Q: What does r2SCAN give for a neutral missing Ti atom (v(Ti)) in Ti2GeSi in Amm2 (site 2b at 0.5 0 0.29, Ti-rich)?
A: The defect formation energy is 2.5 eV.

Task: estimate the r2SCAN result for a neutral missing C atom (v(C)) (next to 1 Hf and 5 Ti) in HfTi4C5 in I4/m (40-atom cell, from the pure elements).
Answer: defect formation energy 0.9 eV